## Y4Sc2WO12 (P1, triclinic)
vdW-DF2 results
energy of mixing from Sc6WO12 and Y6WO12 in the R-3 structure: 9.642 meV/atom